DFT results

AlO4RbSi (No. 173) / r2SCAN meta-GGA / conventional cell volume (14 atoms): 211.5 Å³
Al3Cd10V2 (No. 58) / DFT (PBE) / unit cell volume: 619.2 Å³ / number of atoms in the cell: 30 / volume per atom: 20.64 Å³
Na2O3S (No. 147) / r2SCAN meta-GGA / unit cell volume: 155.8 Å³ / number of atoms in the cell: 12
RhSi2 (Fm-3m) / SCAN / cell volume V (12 atoms): 179.2 Å³ / volume per atom: 14.94 Å³
CoIn3 (P42/mnm) / DFT (PBEsol) / cell volume V: 321.0 Å³ / number of formula units Z: 4 / volume per atom: 20.06 Å³
Ag2PbS4Sr (No. 121) / HSE06 hybrid DFT / unit-cell volume: 380.8 Å³ / number of atoms in the cell: 16 / volume per atom: 23.80 Å³
La3V4O12 (Im-3) / DFT (PBE) / unit cell volume: 456.4 Å³ / number of atoms in the cell: 38
tetragonal O3SrTi / SevenNet-l3i5+D3(BJ) (machine-learned potential) / unit cell volume (Z = 4): 239.9 Å³
NbPSe (No. 71) / r2SCAN+rVV10 / unit cell volume (12 atoms): 209.3 Å³
C2NbV (No. 174) / PET-OMAD-S (machine-learned potential) / unit cell volume: 131.5 Å³ / number of atoms in the cell: 12 / volume per atom: 10.96 Å³
Cd6S3Se2Te (No. 12) / PET-MAD-S 1.6 (machine-learned potential) / conventional cell volume: 537.2 Å³ / number of atoms in the cell: 24
Pb4CdSe2Te3 (I4mm) / PET-OMat-S (machine-learned potential) / unit cell volume: 641.8 Å³ / number of atoms in the cell: 20
CaCrLaO6Ti (No. 7) / r2SCAN+U / unit cell volume: 230.6 Å³ / number of formula units Z: 2
HfMgO6SnZn (No. 146) / r2SCAN meta-GGA / volume of the unit cell (hexagonal axes): 339.3 Å³ / number of formula units Z: 3
Nb2Se (No. 129) / r2SCAN meta-GGA / cell volume V (Z = 2): 117.6 Å³
InIr (No. 12) / r2SCAN meta-GGA / unit cell volume (Z = 10): 364.2 Å³